Simulation summary

r2SCAN+rVV10 predicts that tetragonal ordered PtSe0.5S0.5 [P42/mcm, #132] has a calculated least direct gap of 0.57 eV.

r²SCAN gives tetragonal La5Al2Bi [I4/mcm, #140] a plasma frequency of 1.75 eV, a rms Fermi velocity of 2.11 ×10⁵ m/s, a resistivity times mean free path of 37.5 ×10⁻¹⁶ Ω m², a lowest plasma frequency of 1.58 eV, a highest plasma frequency of 1.84 eV and a resistivity times mean free path along best axis of 33.7 ×10⁻¹⁶ Ω m².

When Zn (P63/mmc) is measured, the bulk modulus is 69 GPa (polycrystal, wrought, commercial purity). SCAN, Reuss's bound, as under hydrostatic pressure predicts that hcp Zn has a bulk modulus of 61 GPa.

r²SCAN predicts that cubic V6AlP [Pm-3, #200] has a plasma frequency of 3.37 eV, a rms Fermi velocity of 2.25 ×10⁵ m/s, a resistivity times mean free path of 10.6 ×10⁻¹⁶ Ω m² and a spin polarisation of current of -18 %.